DFT results

With r2SCAN+U, we obtain for a monoclinic Mn5O8(100) slab in C2/m, No. 12 (outermost layer Mn, subsurface 4 O) a γ_surf of 0.87 J/m2. With DFT (r2SCAN), we obtain for a monoclinic CsYCu2OI4(100) slab in C2/m, No. 12 a γ_surf of 0.03 J/m2. With DFT (r2SCAN), we obtain for an orthorhombic La2Pd4Al3(101) slab in Cmce, No. 64 a γ_surf of 1.15 J/m2. Calculations on a monoclinic RuMo17N36(001) slab in Cm, No. 8 with DFT (r2SCAN) (remark: may be polar) yield a γ_surf of 1.70 J/m2. With DFT (PBEsol), we obtain for the (10-10) surface of RbTlI2 in R-3m (8.7 Å film) a γ_surf of 0.19 J/m2. Calculations on a monoclinic C16H12CoN6S2(110) slab in C2/c, No. 15 (outermost layer S, subsurface H and CH2) with r2SCAN+rVV10 yield a γ_surf of 0.15 J/m2. Calculations on an orthorhombic CsSmMnSe3(010) slab in Cmcm, No. 63 (outermost layer Cs, subsurface 2 Se) with r2SCAN+rVV10 yield a γ_surf of 0.37 J/m2. With vdW-DF3-opt2, we obtain for a trigonal Pb2Bi2Te5(0001) slab in P-3m1, No. 164 a γ_surf of 0.18 J/m2. With r2SCAN+rVV10, we obtain for a (001)-oriented surface of monoclinic stannic selenide (SnSe2) in P2/m, No. 10 a γ_surf of 0.18 J/m2. With DFT (r2SCAN), we obtain for the (100) surface of ScIn3GaN5 in Imm2 (5.2 Å film) (remark: doubtful: the cells may differ in a second way, such as a distortion that only some of them made, so their differences needn't come from the stated change) a γ_surf of 1.64 J/m2. With DFT (r2SCAN), we obtain for a monoclinic Cs2MnWN4(010) slab in Cm, No. 8 a γ_surf of 0.41 J/m2. Calculations on the (02-21) surface of γ2-Mn5Al8 in R3m with DFT (r2SCAN) yield a γ_surf of 1.53 J/m2.